Calculated properties

At the GGA-PBEsol level, Li4Cl3Br in Pm-3m shows a unit cell volume of 137.5 Å³, a number of formula units Z of 1 and a volume per atom of 17.18 Å³.

According to GGA-PBE, HfSnGe2O8 in C222 has a unit cell volume of 302.7 Å³ and a number of formula units Z of 2.

According to HSE, Li2BaO2 in P4/mbm has a unit cell volume of 140.6 Å³ and a number of atoms in the cell of 10.

At the GGA-PBEsol level, Ag3CuIn2 in Pm shows a unit cell volume (Z = 1) of 104.3 Å³ and a volume per atom of 17.38 Å³.